DFT results

compound  symmetry  method  result
triclinic NaBi<sub>5</sub>O<sub>8</sub>  P-1, No. 2  r2SCAN meta-GGA  cell volume 503.2 Å³; number of formula units Z 2
tetragonal HfSiAs  P4/nmm, No. 129  r2SCAN meta-GGA  cell volume (6 atoms) 106.0 Å³
monoclinic SrTi<sub>3</sub>O<sub>4</sub>  P2<sub>1</sub>, No. 4  r2SCAN+U  cell volume (Z = 4) 405.8 Å³; volume per atom 12.68 Å³
rhombohedral CoMnAl<sub>2</sub>O<sub>6</sub>  R3, No. 146  r2SCAN+U  cell volume (hexagonal axes, Z = 3) 272.4 Å³
monoclinic In<sub>3</sub>BP<sub>2</sub>Sb<sub>2</sub>  Cm, No. 8  WC  cell volume 410.0 Å³; number of formula units Z 2; volume per atom 25.62 Å³
monoclinic LiBa<sub>3</sub>N  C2/m, No. 12  r2SCAN meta-GGA  cell volume (20 atoms) 802.6 Å³
Ca2Pd3PtGe4  P-4m2  r2SCAN meta-GGA  cell volume 187.7 Å³; number of atoms in the cell 10
trigonal ScHfN  P3m1, No. 156  r2SCAN meta-GGA  cell volume 47.19 Å³; number of atoms in the cell 3